Calculated properties

## Mg2La2Ag2Si3Ge [C2]
hybrid DFT (HSE06) results
volume of the conventional unit cell: 412.9 Å³
number of formula units Z: 2

## NiCuMo₂Ti₈ [I4/mmm]
EAM (force field) results
volume of the conventional unit cell: 388.5 Å³
number of atoms in the cell: 24
volume per atom: 16.19 Å³

## Al₂NP [R3m]
PET-MAD-S 1.6+D3(BJ) (machine-learned potential) results
volume of the conventional unit cell (hexagonal axes): 176.6 Å³
number of formula units Z: 3

## PdPtZr₂Si₂ [P6̄m2]
DFT (r2SCAN) results
remark: doubtful: it relaxed to a cell whose proportions differ from the given one's by over 8%
volume of the conventional unit cell (6 atoms): 104.5 Å³
volume per atom: 17.41 Å³

## La3Pd4Cu4 [Immm]
DFT (PBEsol) results
volume of the conventional unit cell (22 atoms): 414.2 Å³
volume per atom: 18.83 Å³

## AlPt₃Na [P6/mmm]
LAK results
volume of the conventional unit cell (Z = 2): 178.8 Å³
volume per atom: 17.88 Å³

## SnCs₂BrCl₂I₃ [Cm]
DFT (PBE) results
volume of the conventional unit cell: 779.4 Å³
number of atoms in the cell: 18

## CaNiO3 [P63/mmc]
r²SCAN+U results
volume of the conventional unit cell: 109.1 Å³
number of formula units Z: 2
volume per atom: 10.91 Å³

## Hg2SeTe [P3m1]
PET-OMat-S (machine-learned potential) results
volume of the conventional unit cell: 135.6 Å³
number of atoms in the cell: 4

## CrCaF₆ [R3̄]
PET-OMat-S (machine-learned potential) results
volume of the conventional unit cell (hexagonal axes): 392.5 Å³
number of formula units Z: 3

## Mn₆EuGe₅Si [Cmcm]
PBE+U results
volume of the conventional unit cell (Z = 4): 759.7 Å³
volume per atom: 14.61 Å³

## Ag₂GeTeS₂ [Cc]
r²SCAN+rVV10 results
volume of the conventional unit cell: 562.3 Å³
number of formula units Z: 4
volume per atom: 23.43 Å³

## KTi2Sb2H [P4/mmm]
r²SCAN+rVV10 results
volume of the conventional unit cell: 136.7 Å³
number of atoms in the cell: 6
volume per atom: 22.78 Å³

## Ca₄Li₂PNSe₂ [I4/mmm]
vdW-DF results
volume of the conventional unit cell: 456.9 Å³
number of atoms in the cell: 20

## NbTc4Ge2 [P42/mnm]
DFT (r2SCAN) results
volume of the conventional unit cell (Z = 2): 215.5 Å³

## Ru₃Nb₂Mg [P4/mmm]
PET-OMat-S (machine-learned potential) results
volume of the conventional unit cell (Z = 1): 95.92 Å³